First-principles data

## triclinic AsPO2F2 (P1)
HSE06+D3(BJ) results
unit cell volume (Z = 1): 93.07 Å³

## ZrCdIn2 (P4/mmm)
HSE06 results
unit-cell volume: 86.20 Å³
number of atoms in the cell: 4
volume per atom: 21.55 Å³

## Sr2Pd4ZnPb3 (P-4m2)
r2SCAN results
unit cell volume (10 atoms): 238.4 Å³

## trigonal Ba3Zn3P2TeO14 (P321)
MACE-MPA-0 (machine-learned potential) results
unit cell volume: 345.5 Å³
number of atoms in the cell: 23